Calculated properties

* Se84As9Si7 glass: a learned potential ρ 3.920 g/cm^3, total atomic number density 31.459 atoms/nm³, ⟨r⟩ 2.233
* K4Mo3O7(O2)4·2H2O in P-1: r2SCAN meta-GGA average Bader charge of K 0.90 e, average Bader charge of Mo 2.74 e, average Bader charge of O -0.84 e, average Bader charge of H 0.62 e
* AgCu5 in P4/mmm, at 5 GPa: r2SCAN meta-GGA frequency of the lowest Γ-point optical mode (negative values denote imaginary frequencies) 85.79 cm^-1
* GdPd2O4 in I41/a: r2SCAN meta-GGA shear elastic modulus 60.9 GPa, modulus of elasticity 163 GPa, Poisson ratio 0.34, mass density 8.53 g/cm^3, bulk modulus 169 GPa, universal anisotropy index A^U 1.0
* RbPbBiO3 in P21/m: r2SCAN meta-GGA effective electron mass in the b direction 0.43 m₀, electron eff. mass (9° off the (100) normal) 0.54 m₀, effective mass of electrons at an angle of 9° to the crystallographic c axis 1.9 m₀
* tin(II) monofluorophosphate (SnPO3F) in P21/c, neutral vacancy on the F sublattice, under fluorine-rich conditions: r2SCAN+rVV10 E_form 5.4 eV
* tetragonal SnO2(100) contacted by tetragonal IrO2(110): r2SCAN+rVV10 with HSE06 band edges (remark: this method failed a lab check: a barrier's change between two metals on one substrate) ΦBn 0.359 eV, ΦBp 2.49 eV
* Rb2YScTe4 in P2/m, Zr on Y's site: DD-RSH-CAM charge-state transition level (0/+) referenced to the VBM 1.40 eV, charge-state transition level (0/+) under the CBM 0.78 eV, charge-state transition level (−/0) referenced to the VBM 2.18 eV, charge-state transition level (−/0) under the CBM 0.01 eV
* Mg4Rh2PdAu in R-3m: r2SCAN meta-GGA electric field gradient Vzz at Rh -0.06 ×10²¹ V/m², EFG asymmetry (Rh) 0.00, electric field gradient Vzz at Pd -0.34 ×10²¹ V/m², EFG asymmetry (Pd) 0.00, magnitude of the Pd quadrupole coupling constant 5.35 MHz, frequency of the uppermost Pd NQR line 1.61 MHz
* Ca3Ag3AsSb2 in P-62m, (10-10) surface, 6.3 Å film: SCAN+rVV10 E_surf 1.0 J m⁻²
* SrNi3B in Imma: r2SCAN meta-GGA C44 52.3 GPa, C55 76.4 GPa, C66 43.4 GPa
* ordered K0.5Na0.5TlCl2 in P2/m: r2SCAN meta-GGA electron effective mass m* 0.72 m₀